Ti4NiCu in P4/mmm
functional: r2SCAN+rVV10
cell volume V (6 atoms): 88.23 Å³

Y2Ge3N4 in P-421m, #113
functional: HSE
cell volume V (Z = 2): 273.1 Å³

Ni4FeYSe8 in F-43m, #216
functional: GGA-PBE
cell volume V: 1161 Å³
number of atoms in the cell: 56

Bi2SrO6 in P-31m, #162
functional: r²SCAN
cell volume V: 145.0 Å³
number of formula units Z: 1
volume per atom: 16.11 Å³